DFT results

Q: What does r2SCAN+rVV10 give for CALYO (CaYAlO4) [I4mm, #107]?
A: The calculated electronic band gap is 4.04 eV.

Task: estimate the GW (G₀W₀@PBEsol) result for Al1 As2 In2 P1 [I-4m2, #119].
Answer: calculated electronic band gap 1.29 eV

Q: What does HSE06 hybrid DFT give for magnesium sulfide (MgS) [P6_3/mmc, #194]?
A: The calculated electronic band gap is 4.04 eV.

Q: What does mBJ give for Ba3 Sn2 [P4_32_12, #96] (uniaxial [001] strain of -1.5%, laterally clamped) (remark: doubtful: the k-points may have missed a band edge, or a crossing of bands)?
A: The calculated electronic band gap is 0.71 eV.

Q: What does DFT (PBEsol) give for Co5 Ni2 Pt3 [P3m1, #156]?
A: The calculated electronic band gap is 0.00 eV.

Task: estimate the HSE06 hybrid DFT result for Cl1 Ge1 I1 [Pnma, #62].
Answer: calculated electronic band gap 3.23 eV

Q: What does SCAN give for WGeC2 [P-4m2]?
A: The calculated electronic band gap is 0.00 eV.

Task: estimate the PBE0 result for zinc-blende ZnS [F-43m, #216].
Answer: calculated electronic band gap 4.22 eV
In experiments on it, the band gap is 3.6 eV (sphalerite, at Γ).

Task: estimate the HSE06 hybrid DFT result for NaYSe2 [R-3m].
Answer: calculated electronic band gap 2.71 eV

Task: estimate the HSE06 hybrid DFT result for Cl4 K1 Mo1 [P-1, #2].
Answer: calculated electronic band gap 3.51 eV

Task: estimate the DFT (PBEsol) result for ordered Sn0.125Si0.875 [P-43m, #215] (remark: doubtful: the gap is so narrow that the bands may be crossed or inverted).
Answer: calculated electronic band gap 0.09 eV

Q: What does HSE06 hybrid DFT give for ordered Hf0.5Ti0.5O2 [I4_1/amd, #141]?
A: The calculated electronic band gap is 5.26 eV.
Experiment gives Hf0.5Ti0.5O2 (orthorhombic, Pbcn) an optical gap of 3.42 eV (nanostructure, nanocrystalline sputtered film, allowed indirect transition, optical transmission).

Task: estimate the r2SCAN meta-GGA result for Cs4AgHgO4 [C2/m].
Answer: calculated electronic band gap 0.34 eV

Q: What does HSE06@PBE give for NaCl-type calcium selenide?
A: The calculated electronic band gap is 3.07 eV.
When it is measured, the band gap is 3.85 eV (NaCl type, single crystal, 2 K, indirect, X conduction band to Γ valence band).

Task: estimate the r2SCAN meta-GGA result for Na3RhH4 [I4/mmm].
Answer: calculated electronic band gap 1.02 eV

Q: What does SCAN give for Pb2 Si2 Sr1 [P-3m1, #164]?
A: The calculated electronic band gap is 0.00 eV.